First-principles data

tetragonal Sn4Au3Ba2Sb (space group P-4m2) | r²SCAN | ΔE_hull 75 meV per atom | cohesive energy (E_coh) 3.56 eV per atom | density of states at the Fermi energy 0.33 per eV per atom | bare Sommerfeld coefficient 7.8 mJ/(mol K²) | density ρ 8.76 g/cc | spin-orbit-corrected formation energy per atom -0.577 eV per atom
tetragonal Sn4Rh3NiBa2 (space group P-4m2) | r²SCAN | ΔE_hull 59 meV per atom | cohesive energy (E_coh) 4.36 eV per atom | density of states at the Fermi energy 0.73 per eV per atom | bare Sommerfeld coefficient 17.3 mJ/(mol K²) | density ρ 7.99 g/cc | spin-orbit-corrected formation energy per atom -0.551 eV per atom